{"formula": "Cs2PbZnBr6", "sg": "Fm-3m", "xc": "r²SCAN+rVV10", "electrons per atom (filled shells, Cs 5p)": 6.0, "band centre from the valence band top (filled shells, Cs 5p) [eV]": -7.23, "electrons per atom (filled shells, Pb 6s)": 1.9, "band centre from the valence band top (filled shells, Pb 6s) [eV]": -6.65, "electrons per atom (filled shells, Pb 6p)": 1.4, "electrons per atom (filled shells, Zn 3d)": 10}